According to r2SCAN+U+rVV10, Mn4SiO4(TeO3)Br2 (space group P21/m) has a vibrational free energy (50 K) of 59 meV/atom, a vibrational free energy (100 K) of 56 meV/atom, a vibrational free energy (200 K) of 43 meV/atom, a vibrational free energy (298 K) of 21 meV/atom, a vibrational free energy (600 K) of -84 meV/atom and a vibrational free energy (1000 K) of -278 meV/atom. According to r2SCAN, orthorhombic CsBeAsO<sub>4</sub> (space group Pna2<sub>1</sub>, orthorhombic) has a vibrational free energy (50 K) of 76 meV/atom, a vibrational free energy (100 K) of 74 meV/atom, a vibrational free energy (200 K) of 61 meV/atom, a vibrational free energy (298 K) of 42 meV/atom, a vibrational free energy (600 K) of -49 meV/atom and a vibrational free energy (1000 K) of -225 meV/atom. At the r2SCAN level, tetragonal Ca<sub>5</sub>Ge<sub>3</sub> (space group I4/mcm, tetragonal) shows a vibrational free energy (50 K) of 26 meV/atom, a vibrational free energy (100 K) of 22 meV/atom, a vibrational free energy (200 K) of 1 meV/atom, a vibrational free energy (298 K) of -31 meV/atom, a vibrational free energy (600 K) of -174 meV/atom and a vibrational free energy (1000 K) of -422 meV/atom. At the r2SCAN+rVV10 level, BaCd2P2 (space group P-3m1) shows a vibrational free energy (50 K) of 27 meV/atom, a vibrational free energy (100 K) of 22 meV/atom, a vibrational free energy (200 K) of -1 meV/atom, a vibrational free energy (298 K) of -35 meV/atom, a vibrational free energy (600 K) of -181 meV/atom and a vibrational free energy (1000 K) of -436 meV/atom. At the r2SCAN level, monoclinic Lu<sub>2</sub>Mo<sub>3</sub>O<sub>12</sub> (space group C2/c, monoclinic) shows a vibrational free energy (50 K) of 71 meV/atom, a vibrational free energy (100 K) of 69 meV/atom, a vibrational free energy (200 K) of 59 meV/atom, a vibrational free energy (298 K) of 42 meV/atom, a vibrational free energy (600 K) of -47 meV/atom and a vibrational free energy (1000 K) of -219 meV/atom. At the r2SCAN+rVV10 level, orthorhombic YTe<sub>3</sub> (space group Cmcm, orthorhombic) shows a vibrational free energy (50 K) of 18 meV/atom, a vibrational free energy (100 K) of 12 meV/atom, a vibrational free energy (200 K) of -17 meV/atom, a vibrational free energy (298 K) of -57 meV/atom, a vibrational free energy (600 K) of -224 meV/atom and a vibrational free energy (1000 K) of -506 meV/atom. According to r2SCAN, monoclinic BaUO<sub>2</sub>(PO<sub>4</sub>)F (space group P2<sub>1</sub>/c, monoclinic) has a vibrational free energy (50 K) of 72 meV/atom, a vibrational free energy (100 K) of 69 meV/atom, a vibrational free energy (200 K) of 57 meV/atom, a vibrational free energy (298 K) of 37 meV/atom, a vibrational free energy (600 K) of -60 meV/atom and a vibrational free energy (1000 K) of -242 meV/atom. According to r2SCAN+rVV10, monoclinic Ba<sub>6</sub>PdS<sub>5</sub> (space group C2/m, monoclinic) has a vibrational free energy (50 K) of 22 meV/atom, a vibrational free energy (100 K) of 15 meV/atom, a vibrational free energy (200 K) of -11 meV/atom, a vibrational free energy (298 K) of -49 meV/atom, a vibrational free energy (600 K) of -208 meV/atom and a vibrational free energy (1000 K) of -480 meV/atom.